- C15 GdIr₂: HSEsol unit cell volume (Z = 8) 420.7 Å³
- YMg₄Au₂ (P4₂/mnm, No. 136): r2SCAN unit cell volume (14 atoms) 300.7 Å³